Calculated properties

Be3K4O5 (C2/c, monoclinic), (001)-oriented surface by DFT-r2SCAN → surface energy σ 0.42 J/m2
zinc tin arsenide (ZnSnAs2) (P-42c, tetragonal), (001)-oriented surface by r2SCAN+rVV10 → surface energy σ 0.92 J/m2
SnThN (P4/nmm, tetragonal), (103)-oriented surface by r2SCAN+rVV10 → surface energy σ 1.18 J/m2
Ni4Pd5 (Immm, orthorhombic), (010)-oriented surface, film thickness 8.0 Å by PET-OMat-S (machine-learned potential) → surface energy σ 1.92 J/m2
Ni7Sc3B2 (P63/mmc, hexagonal), (11-24)-oriented surface, NM calculation by DFT-PBEsol → surface energy σ 2.23 J/m2
Bi12YO20 (I23, cubic), (110)-oriented surface, top layer Bi, then 2 O by DFT-r2SCAN → surface energy σ 0.42 J/m2
Y2SiSe (R-3m, rhombohedral), (11-20)-oriented surface, film thickness 10.1 Å by r2SCAN+rVV10 → surface energy σ 1.53 J/m2
Sn2BaS4 (Pnma, orthorhombic), (100)-oriented surface, top layer Ba, then 2 S by r2SCAN+rVV10 → surface energy σ 0.51 J/m2
NdPt5 (P6/mmm), (10-11) surface, ending in half a plane of Pt over Pt and NdPt2 by DFT-r2SCAN → surface energy σ 1.87 J/m2
ScCoLuSbI2 (R3m, rhombohedral), (11-20)-oriented surface, NM calculation by r2SCAN+rVV10 → surface energy σ 0.89 J/m2
C9H7BrCuN3O2 (P-1, triclinic), (110)-oriented surface, top layer CuH, then H by r2SCAN+rVV10 → surface energy σ 0.17 J/m2
AuCsC8 (Pmmm, orthorhombic), (001)-oriented surface by r2SCAN+rVV10 (remark: perhaps lowered by a distortion) → surface energy σ 0.34 J/m2
orthorhombic TiNiSi (Pnma), (201) surface, no spin by DFT-r2SCAN → surface energy σ 2.62 J/m2
Mg2SSe (Pmmn, orthorhombic), (100)-oriented surface, film thickness 5.6 Å by DFT (LDA) (remark: doubtful: it includes the strain energy of another functional's geometry) → surface energy σ 1.25 J/m2
AlNiHf (P-62m, hexagonal), (10-10)-oriented surface, top layer Hf, then Ni by DFT-r2SCAN → surface energy σ 2.43 J/m2
Tl2Ge2O7 (P21/c, monoclinic), (011)-oriented surface by DFT-r2SCAN → surface energy σ 0.76 J/m2
rhombohedral BiFeO3 (R3c), (01-12) surface by DFT-r2SCAN → surface energy σ 0.69 J/m2
Te2SeO9 (P-3c1, trigonal), (11-22)-oriented surface by r2SCAN+rVV10 → surface energy σ 1.29 J/m2
Co2CuAl2 (I4/mmm), (110) surface, 8.0 Å film by rMS-RPBEl (remark: doubtful: it includes the strain energy of another functional's geometry) → surface energy σ 1.65 J/m2
SrCe2O4 (Cmcm), (023) surface by DFT-r2SCAN → surface energy σ 0.91 J/m2
sigma-phase AlTa2, (310)-oriented surface by DFT-r2SCAN → surface energy σ 2.62 J/m2
Cs2V5O13 (I4mm), (110) surface by r2SCAN+U → surface energy σ 0.52 J/m2
SnNi2 (P63/mmc, hexagonal), (11-20)-oriented surface, NM calculation by DFT-r2SCAN → surface energy σ 1.19 J/m2
Ag2TeS3 (Cc, monoclinic), (11-1)-oriented surface by r2SCAN+rVV10 → surface energy σ 0.44 J/m2
La2GaGe2 (C2/m), (001) surface by DFT-r2SCAN → surface energy σ 0.81 J/m2
MnNb3Se8 (R3m), (01-15) surface by r2SCAN+rVV10 (remark: may be polar) → surface energy σ 0.50 J/m2
GaCu2Y3 (P-3m1, trigonal), (01-14)-oriented surface by DFT-r2SCAN → surface energy σ 1.15 J/m2
Cu2Pd3Co (P4/mmm, tetragonal), (100)-oriented surface, top layer half a layer of CoCu2, then 3 Pd by DFT-r2SCAN → surface energy σ 1.82 J/m2
rock-salt zirconium nitride (Fm-3m, cubic), (100)-oriented surface by DFT-r2SCAN → surface energy σ 1.59 J/m2
La3CAs (Pnma, orthorhombic), (203)-oriented surface by DFT-r2SCAN → surface energy σ 0.78 J/m2
W3RuIr2 (P4/mmm), (110) surface, 7.8 Å film by r2SCAN+SOC (remark: doubtful: it includes the strain energy of another functional's geometry) → surface energy σ 3.59 J/m2
AuSi (Imma, orthorhombic), (101)-oriented surface by DFT-r2SCAN → surface energy σ 0.13 J/m2